{"formula": "La4AuBr5", "sg": "C2/m, #12", "xc": "hybrid DFT (HSE06)", "computed band gap with spin-orbit coupling [eV]": 0.00}